Ca6C32F7 in R3 | DFT-r2SCAN | conventional cell volume (hexagonal axes, Z = 3): 1625 Å³
PbO in P63/mmc | optB88-vdW | volume of the unit cell (Z = 2): 72.69 Å³
ZrAgGe in I4/mmm | MACE-MPA-0 (machine-learned potential) | cell volume V: 224.2 Å³ | number of formula units Z: 4 | volume per atom: 18.68 Å³
Cu3Si in Pmm2 | PET-MAD-S 1.6 (machine-learned potential) | unit-cell volume (Z = 1): 46.63 Å³ | volume per atom: 11.66 Å³
Zn6S5Se in P31m | DFT-PBEsol | volume of the conventional unit cell: 236.6 Å³ | number of formula units Z: 1
BSiSbN4 in R3 | PET-OMat-S (machine-learned potential) | unit cell volume (hexagonal axes, 21 atoms): 313.6 Å³ | volume per atom: 14.94 Å³
Y3S7 in Im-3m | DFT-r2SCAN | unit cell volume (40 atoms): 841.6 Å³
Cd3S2Se in I-4m2 | PBE+D4+U | cell volume (12 atoms): 315.3 Å³ | volume per atom: 26.27 Å³